At the r²SCAN level, tetragonal Ga$_3$VZr$_4$ in I4/mcm, No. 140 shows a total spin moment per formula unit of 1.91 μB.
At the PBE level, BaZrF6 in P63/mmc shows a total spin moment per formula unit of 0.00 μB.